Calculations on cesium calcium plutonium fluoride (CsCaPuF6) [Imma, #74] with r2SCAN+U yield a mean Bader charge on cesium atoms of 0.94 e, a mean Bader charge on calcium atoms of 1.68 e, a mean Bader charge on plutonium atoms of 2.31 e and a mean Bader charge on fluorine atoms of -0.82 e.

Calculations on an aluminum monovacancy (VAl) in Ga3Al2P3S3 [Pmm2, #25] with DD-RSH-CAM (remark: further charges may be stable) yield a (2-/3-) charge transition level above the VBM of 2.38 eV and a (2-/3-) charge transition level below the CBM of 0.58 eV.

With PBEsol, we obtain for SrTiF6 [R-3m] a conduction-band effective mass of 4.42 m₀.

With r2SCAN, we obtain for magnesium zinc nitride (MgZn2N2) [P-3m1, #164] a static dielectric constant κ of 32.

With r2SCAN, we obtain for Ti2IrB2 [P4/mbm] a B0 of 261 GPa.

Calculations on zirconium molybdenum boride (ZrMoB3) [Cmcm, #63] with r2SCAN yield a volume of 10 Å^3/atom.

With r2SCAN, we obtain for barium indium germanide (Ba5InGe2) [I4/mcm, #140] a Fermi-level DOS projected onto Ba 5d orbitals (per eV per Ba atom) of 0.27, a Fermi-level DOS projected onto In 5s orbitals (per eV per In atom) of 0.007, a Fermi-level DOS projected onto In 5p orbitals (per eV per In atom) of 0.95, a Fermi-level DOS projected onto Ge 4s orbitals (per eV per Ge atom) of 0.006 and a Fermi-level DOS projected onto Ge 4p orbitals (per eV per Ge atom) of 0.36.

With r2SCAN+rVV10, we obtain for P63/mmc Ta3AlC2(0001) on F-43m GaN(111)A a smallest cross-interface atomic separation of 2.07 Å and a potential step due to the interface dipole of -0.42 eV.